SiF4 (space group C2/c) by r2SCAN+D3(BJ) (remark: doubtful: two programs disagree under rev-vdW-DF2) → volume of the unit cell (Z = 4) 261.3 Å³, volume per atom 13.07 Å³